Computed values

a-In₀.₆₈Sn₀.₂₃Si₀.₀₉O₁.₆₆ by r2SCAN+rVV10 (remark: a learned potential made the glass) → harmonic heat capacity at 500 K 0.440 J g⁻¹ K⁻¹, harmonic heat capacity at 600 K 0.455 J g⁻¹ K⁻¹
amorphous Y39Hf31Zr30 oxide by r2SCAN+rVV10 (remark: a learned potential made the glass) → harmonic heat capacity at 500 K 0.433 J g⁻¹ K⁻¹, harmonic heat capacity at 600 K 0.446 J g⁻¹ K⁻¹
a-Al₀.₆₉Ge₀.₁₄Si₀.₀₉B₀.₀₈O₁.₆₁₅ by r2SCAN+rVV10 (remark: a learned potential made the glass) → harmonic heat capacity at 100 K 0.224 J g⁻¹ K⁻¹, harmonic heat capacity at 150 K 0.379 J g⁻¹ K⁻¹, harmonic heat capacity at 200 K 0.514 J g⁻¹ K⁻¹, harmonic heat capacity at 250 K 0.626 J g⁻¹ K⁻¹, harmonic heat capacity at room temperature 0.716 J g⁻¹ K⁻¹, harmonic heat capacity at 400 K 0.843 J g⁻¹ K⁻¹
Ni₇₈P₁₄W₈ metallic glass by r²SCAN (remark: a learned potential made the glass) → harmonic heat capacity at 500 K 0.371 J g⁻¹ K⁻¹, harmonic heat capacity at 600 K 0.375 J g⁻¹ K⁻¹
a-Cu₁₄Ni₄₅P₂₃Si₁₈ by r²SCAN (remark: a learned potential made the glass) → harmonic heat capacity at 100 K 0.258 J g⁻¹ K⁻¹, harmonic heat capacity at 150 K 0.357 J g⁻¹ K⁻¹, harmonic heat capacity at 200 K 0.414 J g⁻¹ K⁻¹, harmonic heat capacity at 250 K 0.448 J g⁻¹ K⁻¹, harmonic heat capacity at room temperature 0.469 J g⁻¹ K⁻¹, harmonic heat capacity at 400 K 0.492 J g⁻¹ K⁻¹
amorphous Fe66B18Hf16 by r²SCAN (remark: a learned potential made the glass) → harmonic heat capacity at 500 K 0.351 J g⁻¹ K⁻¹, harmonic heat capacity at 600 K 0.357 J g⁻¹ K⁻¹
an amorphous solid of 65.0% TeO2, 15.0% Li2O, 20.0% ZnO by moles by r2SCAN+rVV10 (remark: a learned potential made the glass) → harmonic heat capacity at 100 K 0.211 J g⁻¹ K⁻¹, harmonic heat capacity at 150 K 0.295 J g⁻¹ K⁻¹, harmonic heat capacity at 200 K 0.358 J g⁻¹ K⁻¹, harmonic heat capacity at 250 K 0.404 J g⁻¹ K⁻¹, harmonic heat capacity at room temperature 0.438 J g⁻¹ K⁻¹, harmonic heat capacity at 400 K 0.481 J g⁻¹ K⁻¹
a-B₀.₇Ca₀.₃O₁.₃₅ by r2SCAN+rVV10 (remark: a learned potential made the glass) → harmonic heat capacity at 500 K 1.08 J g⁻¹ K⁻¹, harmonic heat capacity at 600 K 1.15 J g⁻¹ K⁻¹
a-Hf₀.₅₉Al₀.₃Ti₀.₁₁O₁.₈₅ by r2SCAN+rVV10 (remark: a learned potential made the glass) → harmonic heat capacity at 500 K 0.419 J g⁻¹ K⁻¹, harmonic heat capacity at 600 K 0.435 J g⁻¹ K⁻¹
a-Si₀.₆₁Mg₀.₂₈Al₀.₁₁O₁.₆₆₅ by r2SCAN+rVV10 (remark: a learned potential made the glass) → harmonic heat capacity at 100 K 0.270 J g⁻¹ K⁻¹, harmonic heat capacity at 150 K 0.436 J g⁻¹ K⁻¹, harmonic heat capacity at 200 K 0.574 J g⁻¹ K⁻¹, harmonic heat capacity at 250 K 0.687 J g⁻¹ K⁻¹, harmonic heat capacity at room temperature 0.779 J g⁻¹ K⁻¹, harmonic heat capacity at 400 K 0.914 J g⁻¹ K⁻¹
a-Si₀.₅La₀.₂₅Zr₀.₂₅O₁.₈₇₅ by r2SCAN+rVV10 (remark: a learned potential made the glass) → harmonic heat capacity at 500 K 0.597 J g⁻¹ K⁻¹, harmonic heat capacity at 600 K 0.625 J g⁻¹ K⁻¹
amorphous Hf89Al11 oxynitride with 7% N by r2SCAN+rVV10 (remark: a learned potential made the glass) → harmonic heat capacity at 500 K 0.333 J g⁻¹ K⁻¹, harmonic heat capacity at 600 K 0.345 J g⁻¹ K⁻¹
a-HfLuSrOxNy (Hf:Lu:Sr = 85:9:6, O:N = 50:50) by r2SCAN+rVV10 (remark: a learned potential made the glass) → harmonic heat capacity at 100 K 0.112 J g⁻¹ K⁻¹, harmonic heat capacity at 150 K 0.159 J g⁻¹ K⁻¹, harmonic heat capacity at 200 K 0.197 J g⁻¹ K⁻¹, harmonic heat capacity at 250 K 0.225 J g⁻¹ K⁻¹, harmonic heat capacity at room temperature 0.246 J g⁻¹ K⁻¹, harmonic heat capacity at 400 K 0.272 J g⁻¹ K⁻¹
a-Si–B–N–H (52 at.% Si, 7 at.% B, 23 at.% N and 18 at.% H, mass density 2.011 g cm⁻³) by r2SCAN+rVV10 (remark: a learned potential made the glass) → harmonic heat capacity at 100 K 0.277 J g⁻¹ K⁻¹, harmonic heat capacity at 150 K 0.452 J g⁻¹ K⁻¹, harmonic heat capacity at 200 K 0.597 J g⁻¹ K⁻¹, harmonic heat capacity at 250 K 0.714 J g⁻¹ K⁻¹, harmonic heat capacity at room temperature 0.807 J g⁻¹ K⁻¹, harmonic heat capacity at 400 K 0.941 J g⁻¹ K⁻¹
amorphous Ta94Ga6 oxide by r2SCAN+rVV10 (remark: a learned potential made the glass) → harmonic heat capacity at 100 K 0.131 J g⁻¹ K⁻¹, harmonic heat capacity at 150 K 0.191 J g⁻¹ K⁻¹, harmonic heat capacity at 200 K 0.237 J g⁻¹ K⁻¹, harmonic heat capacity at 250 K 0.271 J g⁻¹ K⁻¹, harmonic heat capacity at room temperature 0.297 J g⁻¹ K⁻¹, harmonic heat capacity at 400 K 0.333 J g⁻¹ K⁻¹
a-La₀.₅Hf₀.₄Pb₀.₁O₁.₆₅ by r2SCAN+rVV10 (remark: a learned potential made the glass) → harmonic heat capacity at 500 K 0.325 J g⁻¹ K⁻¹, harmonic heat capacity at 600 K 0.332 J g⁻¹ K⁻¹